Calculated properties

r²SCAN run on Cs2KRbSe6 (Cm) finished: CBM effective mass = 0.55 m_e
r²SCAN run on Ba3PtO4 (I4/mmm) (remark: doubtful) finished: CBM effective mass = 0.52 m_e
r²SCAN run on Ga2AlB2As5 (Cm), -1% biaxial strain in the (010) plane finished: CBM effective mass = 0.36 m_e
r²SCAN run on GaMo4Se4S4 (F-43m) finished: CBM effective mass = 12.00 m_e
r²SCAN run on gallium monoxide (P41212) finished: CBM effective mass = 0.88 m_e
r2SCAN+rVV10 run on FrCu3S2 (P-3m1) finished: CBM effective mass = 0.45 m_e
r2SCAN+rVV10 run on Hg3SiO2F6 (P-3m1) finished: CBM effective mass = 0.64 m_e
r2SCAN+rVV10 run on LiSr2InBr6 (R3) finished: CBM effective mass = 0.97 m_e